DFT results

lanthanum iron germanide (LaFe$_{2}$Ge$_{2}$) (I4/mmm) | r2SCAN | unscreened Drude plasma frequency ħω_p: 3.63 eV | minimum unscreened plasma energy over polarizations: 3.49 eV | lowest plasmon energy ħω_pl: 15.09 eV | solar absorptance at zero transmittance: 49 % | light transmittance τ$_{v}$ of a 10 nm layer: 31 % | hyperbolic bandwidth: 0.00 eV